Simulation summary

| Crystal | Space group | System | Method | Result |
|---|---|---|---|---|
| hexagonal tricobalt nitride | - | - | PBEsol+DMFT | largest paramagnetic-state d-shell local moment at long times 0.567 μ_B; maximum equal-time d-shell moment 1.577 μ_B; mass enhancement m*/m 2.172 |
| Mn3Pt7 | C2/m | -3% uniaxial strain along [010] | PBEsol+DMFT | largest paramagnetic-state d-shell local moment at long times 3.943 μ_B; maximum equal-time d-shell moment 4.046 μ_B |
| ZrMoS4 | Pm | (001) biaxial strain, ε = -1.5% | PBEsol+DMFT | largest paramagnetic-state d-shell local moment at long times 0.278 μ_B; maximum equal-time d-shell moment 1.763 μ_B; mass enhancement m*/m 1.128 |
| MnNi2Zn | P4/mmm | - | PBEsol+DMFT | largest paramagnetic-state d-shell local moment at long times 3.490 μ_B; maximum equal-time d-shell moment 3.634 μ_B |
| NiSbAs | Pmn21 | - | PBEsol+DMFT | largest paramagnetic-state d-shell local moment at long times 0.046 μ_B; maximum equal-time d-shell moment 1.003 μ_B |
| HfZrV2S4Se4 | C2/m | - | PBEsol+DMFT | largest paramagnetic-state d-shell local moment at long times 1.038 μ_B; maximum equal-time d-shell moment 1.977 μ_B; mass enhancement m*/m 2.027 |
| SrMnGe (1 0 0) surface | P4/nmm | 9.9 Å thin film | PBEsol+DMFT | largest paramagnetic-state d-shell local moment at long times 2.660 μ_B; maximum equal-time d-shell moment 3.012 μ_B |
| CrRh2 | Cmcm | - | PBEsol+DMFT | largest paramagnetic-state d-shell local moment at long times 0.501 μ_B; maximum equal-time d-shell moment 2.227 μ_B; mass enhancement m*/m 1.345 |
| H3CuZnO3Cl | P21/m | neutral H vacancy (site 1 of 2), 36-atom cell | PBEsol+DMFT | largest paramagnetic-state d-shell local moment at long times 0.863 μ_B; maximum equal-time d-shell moment 0.941 μ_B |
| Ti2AgAl3 | P63/mmc | - | PBEsol+DMFT | largest paramagnetic-state d-shell local moment at long times 0.417 μ_B; maximum equal-time d-shell moment 1.702 μ_B; mass enhancement m*/m 1.344 |
| PdF3 | R-3c | - | PBEsol+DMFT | largest paramagnetic-state d-shell local moment at long times 0.580 μ_B; maximum equal-time d-shell moment 1.234 μ_B; mass enhancement m*/m 2.275 |
| MnPdSeS3 | Cm | -0.8% uniaxial strain along [010] | PBEsol+DMFT | largest paramagnetic-state d-shell local moment at long times 3.196 μ_B; maximum equal-time d-shell moment 3.433 μ_B |
| Ca4Fe | Pm-3m | lattice parameters set to Ca4Pt values | PBEsol+DMFT | largest paramagnetic-state d-shell local moment at long times 2.058 μ_B; maximum equal-time d-shell moment 2.192 μ_B; mass enhancement m*/m 1.036 |
| ScTiPbN | P-3m1 | 0% unlike-species pairs, P-3m1 ordering | PBEsol+DMFT | largest paramagnetic-state d-shell local moment at long times 0.154 μ_B; maximum equal-time d-shell moment 1.572 μ_B; mass enhancement m*/m 1.136 |
| CoAg6Al | P4/mmm | (001) biaxial strain, ε = +0.75% | PBEsol+DMFT | largest paramagnetic-state d-shell local moment at long times 1.701 μ_B; maximum equal-time d-shell moment 1.874 μ_B |
| Y2Ni2Te | P-6m2 | - | PBEsol+DMFT | largest paramagnetic-state d-shell local moment at long times 0.112 μ_B; maximum equal-time d-shell moment 1.008 μ_B; mass enhancement m*/m 1.235 |
| Mn2Co21B6 | Fm-3m | - | PBEsol+DMFT | largest paramagnetic-state d-shell local moment at long times 3.403 μ_B; maximum equal-time d-shell moment 3.616 μ_B |
| LaNiSn | P4/nmm | - | PBEsol+DMFT | largest paramagnetic-state d-shell local moment at long times 0.030 μ_B; maximum equal-time d-shell moment 0.992 μ_B; mass enhancement m*/m 1.096 |
| Sc2Co3Si | P63/mmc | - | PBEsol+DMFT | largest paramagnetic-state d-shell local moment at long times 0.153 μ_B; maximum equal-time d-shell moment 1.421 μ_B; mass enhancement m*/m 1.327 |
| Ti6C5O | C2/m | (010) surface, 4.5 Å film | PBEsol+DMFT | largest paramagnetic-state d-shell local moment at long times 0.086 μ_B; maximum equal-time d-shell moment 1.537 μ_B; mass enhancement m*/m 1.122 |
| RuPt | Pmma | - | PBEsol+DMFT | largest paramagnetic-state d-shell local moment at long times 0.266 μ_B; maximum equal-time d-shell moment 1.619 μ_B; mass enhancement m*/m 1.197 |
| ordered MoSi0.5Ge0.5 | Cmmm | - | PBEsol+DMFT | largest paramagnetic-state d-shell local moment at long times 0.178 μ_B; maximum equal-time d-shell moment 1.747 μ_B; mass enhancement m*/m 1.144 |